DFT results

When Ni₃Pd₃Sn₂ (space group Pmmm) is calculated with r²SCAN, the plasma frequency ωp is 1.63 eV, the Fermi velocity vF (rms) is 1.89 ×10⁵ m/s, the ρλ is 40.2 ×10⁻¹⁶ Ω m², the lowest free-carrier plasma energy is 1.58 eV, the maximum plasma frequency is 1.73 eV and the product of bulk resistivity and mean free path (ρ0λ) along the optimal axis is 34.3 ×10⁻¹⁶ Ω m².